1. orthorhombic Ca3Pd3Ga8 (Immm, orthorhombic): PET-MAD, by thermodynamic integration melting temperature Tm calculated with a foundation potential 854 K, uMLIP-predicted latent heat of melting 153 kJ/mol, relative volume change upon melting from a universal machine-learning interatomic potential 5.7 %